Computed values

Task: estimate the AM05 result for AlHfIr₂Y (I4̄m2, #119).
Answer: unit cell volume 192.4 Å³ and number of atoms in the cell 10

Q: What does PET-OMat-S (machine-learned potential) give for Al₈CuNi₄Rh (Cmmm, #65)?
A: The unit cell volume (28 atoms) is 388.1 Å³.

Q: What does SevenNet-l3i5 (machine-learned potential) give for CO₂ (P6₄22, #181)?
A: The unit cell volume is 75.31 Å³, the number of atoms in the cell is 9 and the volume per atom is 8.367 Å³.

Q: What does AM05 give for AgCl₂Li (P4̄m2, #115)?
A: The unit cell volume (Z = 1) is 93.78 Å³ and the volume per atom is 23.44 Å³.

Task: estimate the PBE+D3(BJ) result for AuCu3O8 (Amm2).
Answer: unit cell volume 263.5 Å³, number of formula units Z 2 and volume per atom 10.98 Å³

Task: estimate the r²SCAN result for ZrPd12Cu6 (R-3).
Answer: unit cell volume (hexagonal axes, 57 atoms) 811.7 Å³ and volume per atom 14.24 Å³

Q: What does SevenNet-0 (machine-learned potential) give for BaCa3O4 (Cmmm)?
A: The unit cell volume (16 atoms) is 258.8 Å³.

Q: What does r²SCAN give for As₂CaTi (R3̄m, #166)?
A: The unit cell volume (hexagonal axes, 12 atoms) is 254.2 Å³.

Task: estimate the r²SCAN result for Al₄Ru₅Ti (P4/mmm, #123).
Answer: unit cell volume (10 atoms) 135.1 Å³ and volume per atom 13.51 Å³

Task: estimate the r2SCAN+rVV10 result for B1 SbY.
Answer: unit cell volume (8 atoms) 237.4 Å³

Q: What does MEAM (force field) give for Ni₂Pd (P6₃/mmc, #194)?
A: The unit cell volume is 76.65 Å³ and the number of formula units Z is 2.

Q: What does TM give for Pt₂RhZn (I4̄m2, #119)?
A: The unit cell volume is 114.2 Å³ and the number of atoms in the cell is 8.

Q: What does TM give for Cu₂LaO₄Y (P3̄m1, #164)?
A: The unit cell volume is 133.6 Å³ and the number of atoms in the cell is 8.

Q: What does WC give for Ga₄In₃PtSr₂ (P4̄m2, #115)?
A: The unit cell volume (Z = 1) is 228.5 Å³ and the volume per atom is 22.85 Å³.

Q: What does GGA-PBEsol give for Ca₆S₄SeTe (C2, #5)?
A: The unit cell volume is 582.3 Å³ and the number of atoms in the cell is 24.

Q: What does r2SCAN+D4 give for LiP (P3₂21, #154)?
A: The unit cell volume is 96.06 Å³ and the number of atoms in the cell is 6.

Task: estimate the r²SCAN result for Cu₅O₄Ru (P1̄, #2).
Answer: unit cell volume 906.4 Å³ and number of formula units Z 8

Task: estimate the TM result for InSb (Cmcm) (remark: doubtful: it relaxed to a cell whose proportions differ from the given one's by over 8%).
Answer: unit cell volume 630.4 Å³ and number of formula units Z 12

Q: What does r²SCAN give for CaAuGaAl (Cmc21)?
A: The unit cell volume is 314.9 Å³ and the number of formula units Z is 4.

Task: estimate the r2SCAN+rVV10 result for C18H11N3O2 (P1).
Answer: unit cell volume 691.6 Å³ and number of atoms in the cell 68

Q: What does PET-OMat-S (machine-learned potential) give for AgAlCuNi (F4̄3m, #216)?
A: The unit cell volume is 215.7 Å³ and the number of atoms in the cell is 16.

Q: What does r²SCAN give for O₄Pb₂Ti (P4₂/mbc, #135)?
A: The unit cell volume is 454.7 Å³, the number of formula units Z is 4 and the volume per atom is 16.24 Å³.

Task: estimate the rev-vdW-DF2 result for GaAlNSb (R3m).
Answer: unit cell volume (hexagonal axes) 220.9 Å³ and number of formula units Z 3

Task: estimate the PET-MAD-S 1.6 (machine-learned potential) result for Cd₄SSe₂Te (I4̄m2, #119).
Answer: unit cell volume (16 atoms) 378.1 Å³

Task: estimate the r²SCAN result for Pt₃Ru₂V₅ (C2/m, #12).
Answer: unit cell volume (Z = 4) 552.4 Å³

Task: estimate the GGA-PBE result for Br₄KSc (Cmmm, #65).
Answer: unit cell volume 444.1 Å³, number of atoms in the cell 12 and volume per atom 37.01 Å³

Task: estimate the PET-OMat-S (machine-learned potential) result for Ba₄Co₂Cu₄O₄SSe₃ (Amm2, #38) (remark: doubtful: it relaxed to a cell whose proportions differ from the given one's by over 8%).
Answer: unit cell volume (36 atoms) 670.9 Å³

Q: What does r²SCAN give for LaRh₂ (P6/mmm, #191)?
A: The unit cell volume is 66.09 Å³ and the number of atoms in the cell is 3.

Task: estimate the r²SCAN result for Bi₂PTi₆ (P6̄2m, #189).
Answer: unit cell volume 164.1 Å³ and number of formula units Z 1

Task: estimate the r²SCAN result for Co₁₆Ta₃ (P6₃/m, #176).
Answer: unit cell volume (Z = 2) 443.5 Å³ and volume per atom 11.67 Å³

Q: What does r2SCAN+SOC give for ScZn₂Zr (P4/mmm, #123)?
A: The unit cell volume (4 atoms) is 73.44 Å³ and the volume per atom is 18.36 Å³.

Task: estimate the GGA-PBEsol result for GeSiW (Ibam, #72).
Answer: unit cell volume 340.1 Å³ and number of atoms in the cell 24